Simulation summary

According to r2SCAN, rhombohedral Co8Zr3Y [#160] has an Y 4d orbital occupancy per atom of 2.5, a barycentre of the filled part of the Y 4d band referenced to the Fermi energy of -2.64 eV, a Zr 4d orbital occupancy per atom of 3.2, a barycentre of the filled part of the Zr 4d band referenced to the Fermi energy of -2.57 eV, a Co 3d orbital occupancy per atom of 7.8 and a barycentre of the filled part of the Co 3d band referenced to the Fermi energy of -2.38 eV.

When BeO (P63mc) is measured, the band gap is 10.5 eV (300 K, average over anisotropy). At the r2SCAN level, BeO [Pnma] shows a calculated E_g (direct) of 7.58 eV.

According to r2SCAN, monoclinic NiAg2O2 [#12] has an imaginary part of the interband dielectric function at 0.5 eV of 27, an imaginary part of the interband dielectric function at 0.75 eV of 21, an imaginary part of the interband dielectric function at 1 eV of 16, an imaginary part of the interband dielectric function at 1.25 eV of 10, an imaginary part of the interband dielectric function at 1.5 eV of 8.6 and an imaginary part of the interband dielectric function at 2 eV of 8.5.

At the HSE06 level, monoclinic NiCr5Te8 [#10] (remark: doubtful) shows a calculated energy band gap of 0.00 eV.

According to HSE06, Ti3C2Si MAX phase (+0.75% shear, axes [11-20] and [0001]) has a DOS within ~0.4 eV of E_F of 0.255 states/eV per atom.

According to r2SCAN, rhombohedral Co10Mn4VGe5 [#166] has a magnetization M of 1.15 Bohr magnetons per atom.

According to r2SCAN, hexagonal CuZrP [#187] has a Zr 4d orbital occupancy per atom of 3.3, a barycentre of the filled part of the Zr 4d band referenced to the Fermi energy of -3.03 eV, a Cu 3d orbital occupancy per atom of 9.5, a barycentre of the filled part of the Cu 3d band referenced to the Fermi energy of -4.76 eV, a P 3p orbital occupancy per atom of 3.9 and a barycentre of the filled part of the P 3p band referenced to the Fermi energy of -5.19 eV.

According to LDA, CoRuNiSi6 [P3m1] has a calculated energy band gap of 0.00 eV.

At the r2SCAN+rVV10 level, monoclinic Bi2Sc6Sb3Te [#12] shows an imaginary part of the interband dielectric function at 3 eV of 14 and an imaginary part of the interband dielectric function at 5 eV of 7.4.

At the r2SCAN+rVV10 with HSE06 band edges level, the S_In defect in orthorhombic InAsS3 [#36] (remark: further charges may be stable) shows an ε(+/0) − E_v of 1.49 eV and a donor ionization energy (+/0) of 0.01 eV.

At the r2SCAN level, tetragonal AlPd12Cr3 [#123] shows a first-neighbor distance r(Pd–Al) of 2.72 Å, a smallest palladium–palladium separation d_min of 2.72 Å and a first-neighbor distance r(Cr–Pd) of 2.74 Å.

At the r2SCAN+rVV10 level, C3H18N3Na3O9S3 [R-3] shows an enthalpy of formation of -0.89 eV/atom.

At the LDA level, trigonal Zn2LaSrSi2 [#164] ((0001) in-plane biaxial strain of +1.5%) shows a DOS within ~0.2 eV of E_F of 0.433 states/eV per atom.

According to r2SCAN, rhombohedral Ni3Mn2P [#166] has a shear modulus G of 102 GPa, a tensile modulus of 256 GPa, a Poisson's ratio of 0.25, a density ρ of 7.47 g cm⁻³, a modulus of hydrostatic compression of 168 GPa and an A^U of 0.11.

At the r2SCAN+rVV10 level, tetragonal NpCs2Br2Cl4 [#139] shows an electron effective mass for density of states calculations of 7.4 m0, an effective density of states in the conduction band at 300 K of 5.1e+20 cm^-3, an energy difference from the first conduction band to the next with the same spin of 0.00 eV, an energy separation to the opposite-spin conduction band minimum of 0.54 eV, an effective mass of holes of 9.0 m0 and a density of states effective mass of holes of 8.1 m0.

According to r2SCAN, Pt substituting for Co in ScNbCo4 [F-43m] (1 in 16) has a DOS within ~0.4 eV of E_F of 1.212 states/eV per atom.

According to r2SCAN+U, rhombohedral Sc4NiCaO8 [#160] has a Ni 3d orbital occupancy per atom of 8.2, a centre of gravity of the occupied Ni 3d states with respect to the top of the valence band of -2.29 eV, a Sc 3d orbital occupancy per atom of 1.2, a centre of gravity of the occupied Sc 3d states with respect to the top of the valence band of -2.63 eV, an O 2p orbital occupancy per atom of 5.1 and a centre of gravity of the occupied O 2p states with respect to the top of the valence band of -2.11 eV.

At the PBEsol level, cubic La2CaSe4 [#227] (in the unit cell of SrLa2Se4) shows an ε_s of 14.1.

According to r2SCAN+rVV10, orthorhombic Tl2SbF5 [#63] has a 1D u_rms(Tl) at 298 K of 0.158 Å, a 1D u_rms(Sb) at 298 K of 0.128 Å and a 1D u_rms(F) at 298 K of 0.183 Å.

According to r2SCAN+rVV10, a film of TiSe2 (0001) on WC (10-11) has a W_sep of 1.62 J/m2, a minimum distance across the interface d_min of 2.52 Å and a work function difference (TiSe2 minus WC) of 1.32 eV.

According to HSE06 with spin–orbit coupling, holes in CaSc2Te4 [P2/m] has a thermoelectric power (TEP) at 900 K with doping of 1e+18 per cubic centimetre of 146 uV/K, a thermoelectric power (TEP) at 900 K with doping of 1e+19 per cubic centimetre of 303 uV/K and a thermoelectric power (TEP) at 900 K with doping of 1e+20 per cubic centimetre of 163 uV/K.

At the r2SCAN+U level, triclinic Cr2FeBaO8 [#2] shows an antiferromagnetic ordering temperature of 7.6 K, a mean-field ordering temperature of 26 K, a Curie–Weiss temperature of 19 K, a magnon bandwidth of 6.2 meV and a spin-wave velocity along the fastest direction of 0.95 km s⁻¹.

According to r2SCAN, tetragonal ZnPt14Mo [#123] has a Bader partial charge averaged over Mo sites of 1.32 e, a Bader partial charge averaged over Pt sites of -0.15 e and a Bader partial charge averaged over Zn sites of 0.83 e.

At the r2SCAN+U level, monoclinic V2Ni2O7 [#12] shows a phonon contribution to the Helmholtz free energy (T = 50 K) of 70 meV/atom, a phonon contribution to the Helmholtz free energy (T = 100 K) of 69 meV/atom, a phonon contribution to the Helmholtz free energy (T = 200 K) of 60 meV/atom, a phonon contribution to the Helmholtz free energy (T = 298 K) of 43 meV/atom, a phonon contribution to the Helmholtz free energy (T = 600 K) of -43 meV/atom and a phonon contribution to the Helmholtz free energy (T = 1000 K) of -212 meV/atom.